Calculated properties

As$_3$Ga$_2$In$_2$N (Cm, no. 8) by PET-OMAD-S (machine-learned potential) -> mean atomic volume 21.8 Å3/atom
Cu$_2$Li$_3$Ni$_7$ (Pmm2, no. 25) by PBEsol -> mean atomic volume 10.8 Å3/atom
Mg2Pb3S3Se2 (R-3m) by r2SCAN+SOC -> mean atomic volume 23.9 Å3/atom
LaYC4 (P4/nmm), 2 + 2 superlattice by r2SCAN-L -> mean atomic volume 15.5 Å3/atom
Br$_4$OW (I4/m, no. 87) by r2SCAN+rVV10 -> mean atomic volume 25.9 Å3/atom
AlCo$_4$Ga$_5$Ir$_2$ (I4/mmm, no. 139) by HSE06 (remark: doubtful) -> mean atomic volume 12.7 Å3/atom
Ba$_2$InPt$_4$Zn$_3$ (P$\bar{4}$m2, no. 115) by r2SCAN -> mean atomic volume 21.4 Å3/atom
Cr$_5$InSe$_8$ (C2/m, no. 12) by r2SCAN -> mean atomic volume 21.6 Å3/atom